DFT results

FeSb2O6 in P42/mnm, #136 | r2SCAN (remark: the magnetic order is undecided) | net spin moment: 0.5 μB/atom
BaMgSb2 in I4/mmm, #139 | r2SCAN+rVV10 | net spin moment: 0.0 μB/atom
Li5ON in P63/mmc, #194 | r2SCAN | net spin moment: 0.0 μB/atom
NaNiF3 in Pm-3m, #221 | PBE+U | net spin moment: 0.0 μB/atom; vs expt.: NaNiF3 (phase not stated): saturation moment per atom = 0.0118 μB (in a saturating field, 77 K, weak ferromagnetic moment of canted antiferromagnet)
Na2TiMoO6 in R3, #146 | r2SCAN | net spin moment: 0.0 μB/atom
Ca3Cu2O4Cl2 in I4/mmm, #139 | r2SCAN | net spin moment: 0.0 μB/atom
NaGaSe2 in I-42d, #122 | PBEsol | net spin moment: 0.0 μB/atom
Li3BN2 in I41/amd, #141 | r2SCANh | net spin moment: 0.0 μB/atom
InZrTaN4 in Imma, #74 | r2SCAN | net spin moment: 0.0 μB/atom
Cs2TlBiSb2 in Cm, #8 | r2SCAN+rVV10 | net spin moment: 0.0 μB/atom
CuNiCl3 in Cmcm | PBE | net spin moment: 0.0 μB/atom
HfNCl in R-3m, #166 | rev-vdW-DF2 | net spin moment: 0.0 μB/atom
Sc3V2Pt3 in P63/mcm, #193 | r2SCAN | net spin moment: 0.0 μB/atom
CaSiF6 in R-3, #148 | r2SCAN+U | net spin moment: 0.0 μB/atom
Hf2N2Cl in P-3m1, #164 | r2SCAN+rVV10 | net spin moment: 0.0 μB/atom
K3Mo5O15 in P4/mbm, #127 | r2SCAN+U (remark: the magnetic order is undecided) | net spin moment: 0.1 μB/atom
HoAsS4 in I41/acd, #142 | r2SCAN+rVV10 (remark: 4f moments left out) | net spin moment: 0.0 μB/atom
YSBr in Pnma, #62 | r2SCAN | net spin moment: 0.0 μB/atom
NaCaAgC4 in R3m, #160 | r2SCAN | net spin moment: 0.0 μB/atom
Li2IrAs in F-43m | r2SCAN | net spin moment: 0.0 μB/atom
Zr2CS MAX phase in P63/mmc, #194 | PBE | net spin moment: 0.0 μB/atom
KBaBi in P-62m, #189 | r2SCAN+rVV10 | net spin moment: 0.0 μB/atom
VNiP in P4/nmm, #129 | r2SCAN | net spin moment: 0.0 μB/atom
Li2HgCd in F-43m, #216 | PBEsol | net spin moment: 0.0 μB/atom
Na2S2O7 in P-1, #2 | r2SCAN | net spin moment: 0.0 μB/atom
NaBiTi2O6 in R-3 | r2SCAN+rVV10 | net spin moment: 0.0 μB/atom
Ba4Ca2Al9 in R-3m | r2SCAN | net spin moment: 0.0 μB/atom
MgCoSi2O6 in C2/c, #15 | r2SCAN+U | net spin moment: 0.0 μB/atom
SnGe2P4 in I-4, #82 | r2SCAN | net spin moment: 0.0 μB/atom
CsCuF4 in I4/mcm, #140 | r2SCAN+rVV10 | net spin moment: 0.0 μB/atom
RuOsIr2 in R-3, #148 | r2SCAN | net spin moment: 0.0 μB/atom
Be2AsI in P-3m1, #164 | HSE06+D3 | net spin moment: 0.0 μB/atom